Simulation summary

time-dependent r²SCAN run on BeIr₂Ru (P4/mmm) finished: main peak position of the TDDFT energy-loss function = 30.5 eV